GeSi7 (Cmm2, No. 35) by PBEsol -> volume of the unit cell 343.5 Å³, number of formula units Z 2, volume per atom 21.47 Å³
NaV3O8 (P21/m) by r2SCAN+U -> conventional cell volume (Z = 2) 298.6 Å³
Pb5HgTe6 (P-6m2, No. 187) by MACE-MPA-0 (machine-learned potential) -> cell volume 521.9 Å³, number of atoms in the cell 12
InGaPSb (P3m1, No. 156) by WC -> unit-cell volume 108.0 Å³, number of formula units Z 1